DFT results

NiAl(110) on a HfN(110) substrate was studied in r²SCAN+rVV10, where its work of separation W_sep equals 3.05 J/m², its adhesion work (no more than twice the surface energy of the metal) equals 3.05 J/m² and its vertical distance across the interface equals 2.22 Å. the monoclinic ZrS3(001)/tetragonal InGaAs2(100) [zincblende (110)] interface was studied in r²SCAN+rVV10, where its work of separation W_sep equals 0.256 J/m², its minimum distance across the interface d_min equals 3.29 Å and its dipole potential step across the interface equals -0.0283 eV. Within r²SCAN+rVV10, Fd-3m Si(100) on P-4m2 AlInAs2(001) [zincblende (100)] is found to have a work of separation W_sep of 1.60 J/m², a minimum distance across the interface d_min of 2.46 Å and a dipole potential step across the interface of 0.811 eV. Within r²SCAN+rVV10, the tetragonal Ca4Sb2O(001)/orthorhombic SrSi6N8(100) interface is found to have a work of separation W_sep of 1.69 J/m², a minimum distance across the interface d_min of 2.42 Å and a dipole potential step across the interface of -0.903 eV. Within r²SCAN+rVV10, the cubic PbF2(111)/rhombohedral Sb2Te2Se(0001) interface is found to have a work of separation W_sep of 0.347 J/m², a minimum distance across the interface d_min of 3.56 Å and a dipole potential step across the interface of 0.194 eV. Within r²SCAN+rVV10, Co(0001) on a MgO(110) substrate (remark: this method failed a lab check: a work of adhesion's change between two substrates) is found to have a work of separation W_sep of 1.86 J/m², an adhesion work (no more than twice the surface energy of the metal) of 1.86 J/m² and an equilibrium contact angle of 106 °. Within r²SCAN+rVV10, the rhombohedral CdCN2(01-12)/cubic TbN(100) interface is found to have a work of separation W_sep of 1.18 J/m², a minimum distance across the interface d_min of 2.40 Å and a dipole potential step across the interface of 0.55 eV. Within r²SCAN+rVV10, the monoclinic Ba2ZnO3(001)/cubic GaAs(100) interface is found to have a work of separation W_sep of 1.12 J/m², a minimum distance across the interface d_min of 1.85 Å and a dipole potential step across the interface of -2.19 eV. the tetragonal AgAlS2(110)/tetragonal ZnGeP2(110) interface was studied in r²SCAN+rVV10, where its ideal work of separation equals 1.58 J/m², its closest atomic contact across the interface equals 2.30 Å and its potential energy step across the interfacial dipole layer equals 0.05 eV. the trigonal Ta2C(0001)/monoclinic La2Si2O7(011) interface was studied in r²SCAN+rVV10 (remark: this method failed a lab check: work of separation), where its work of separation W_sep equals 1.03 J/m². 2L-GeI2 was studied in r²SCAN+rVV10, where its ideal work of separation equals 0.207 J/m², its tangential interface stiffness (K_t) equals 9.03 GPa/nm and its interlayer gap d_gap (nucleus to nucleus) equals 3.42 Å. P63/mmc BN(0001) on R-3 ZnTiO3(0001) was studied in r²SCAN+rVV10, where its work of separation W_sep equals 0.542 J/m², its minimum distance across the interface d_min equals 2.47 Å and its dipole potential step across the interface equals -1.13 eV. Within r²SCAN+rVV10, the rhombohedral SrCN2(01-12)/cubic Si(110) interface is found to have a work of separation W_sep of 1.23 J/m², a minimum distance across the interface d_min of 1.96 Å and a dipole potential step across the interface of -3.48 eV. the cubic SrTl(111)/trigonal Sb2Te(0001) interface was studied in r²SCAN+rVV10, where its work of separation W_sep equals 1.40 J/m², its minimum distance across the interface d_min equals 2.96 Å and its contact potential difference Φ(SrTl) − Φ(Sb2Te) equals -1.92 eV. Within r²SCAN+rVV10, P6/mmm AlB2(0001) on P63/mmc WB2(0001) is found to have a work of separation W_sep of 6.14 J/m², a minimum distance across the interface d_min of 2.43 Å and a contact potential difference Φ(AlB2) − Φ(WB2) of 0.724 eV. Within r²SCAN+rVV10, the cubic MnO(100)/orthorhombic Sc2S3(001) interface is found to have a work of separation W_sep of 1.12 J/m², a minimum distance across the interface d_min of 2.02 Å and a dipole potential step across the interface of -1.04 eV. Ag(111) on a Ta2C(0001) substrate was studied in r²SCAN+rVV10, where its work of separation W_sep equals 3.24 J/m², its adhesion work (no more than twice the surface energy of the metal) equals 2.48 J/m², its equilibrium contact angle equals 0 ° and its vertical distance across the interface equals 2.41 Å. Within r²SCAN+rVV10, the hexagonal YInO3(11-20)/hexagonal MoTe2(0001) interface is found to have a work of separation W_sep of 0.439 J/m², a minimum distance across the interface d_min of 2.97 Å and a dipole potential step across the interface of 0.506 eV. the cubic KCl(100)/cubic RbH(100) interface, coincidence cell 2 was studied in r²SCAN+rVV10, where its work of separation W_sep equals 0.368 J/m², its minimum distance across the interface d_min equals 3.02 Å and its dipole potential step across the interface equals 0.570 eV. Within r²SCAN+rVV10, Ima2 Ca2Al2O5(110) on C2/m As2Te3(100) is found to have a work of separation W_sep of 0.32 J/m², a minimum distance across the interface d_min of 2.75 Å and a dipole potential step across the interface of 0.11 eV. Within r²SCAN+rVV10, the cubic PtSn2(111)/cubic ScAl3(110) interface is found to have a work of separation W_sep of 1.95 J/m², a minimum distance across the interface d_min of 2.58 Å and a contact potential difference Φ(PtSn2) − Φ(ScAl3) of 0.75 eV. Cmcm TaB(010) on Ibam Ba2ZnAs2(010) was studied in r²SCAN+rVV10 (remark: this method failed a lab check: work of separation), where its work of separation W_sep equals 1.57 J/m². the orthorhombic SrV2O6(100)/rhombohedral GeSb2Te4(0001) interface was studied in r²SCAN+rVV10, where its work of separation W_sep equals 0.20 J/m², its minimum distance across the interface d_min equals 2.90 Å and its dipole potential step across the interface equals 1.73 eV. Within r²SCAN+rVV10, R3m BaTiO3(11-20) on Pm-3m BaSnO3(110) is found to have a work of separation W_sep of 3.03 J/m², a minimum distance across the interface d_min of 2.04 Å and a dipole potential step across the interface of -0.45 eV. Within r²SCAN+rVV10, the cubic Al(110)/cubic BeS(110) interface (remark: this method failed a lab check: work of separation) is found to have a work of separation W_sep of 0.503 J/m². I41/a CaWO4(001) on P42/nmc ZrO2(100), fit 2 was studied in r²SCAN+rVV10, where its work of separation W_sep equals 0.977 J/m², its minimum distance across the interface d_min equals 2.24 Å and its dipole potential step across the interface equals 0.434 eV. NiAl(110) on a MgGa2O4(001) substrate was studied in r²SCAN+rVV10 (remark: this method failed its lab check), where its work of separation W_sep equals 0.80 J/m², its adhesion work (no more than twice the surface energy of the metal) equals 0.80 J/m² and its equilibrium contact angle equals 127 °. Within r²SCAN+rVV10, Ni(001) on a La2O3(0001) substrate (remark: this method failed a lab check: a work of adhesion's change between two substrates) is found to have a work of separation W_sep of 1.52 J/m², an adhesion work (no more than twice the surface energy of the metal) of 1.52 J/m² and an equilibrium contact angle of 119 °. Within r²SCAN+rVV10, the tetragonal AlInAs2(001) [zincblende (100)]/cubic PbS(100) interface is found to have a work of separation W_sep of 0.763 J/m², a minimum distance across the interface d_min of 2.77 Å and a dipole potential step across the interface of 0.480 eV. C2/m TaTe2(20-1) on R-3m RbErS2(10-14) was studied in r²SCAN+rVV10 (remark: this method failed a lab check: work of separation), where its work of separation W_sep equals 0.32 J/m². Pd(111) on BaO-ended BaSnO3(001) (cubic perovskite structure) was studied in r²SCAN+rVV10 (remark: this method failed a lab check: a work of adhesion's change between two substrates), where its work of separation W_sep equals 0.94 J/m², its adhesion work (no more than twice the surface energy of the metal) equals 0.94 J/m² and its equilibrium contact angle equals 120 °. the cubic TiIr3(100)/tetragonal In(110) interface was studied in r²SCAN+rVV10, where its work of separation W_sep equals 3.15 J/m², its minimum distance across the interface d_min equals 2.73 Å and its contact potential difference Φ(TiIr3) − Φ(In) equals 1.20 eV.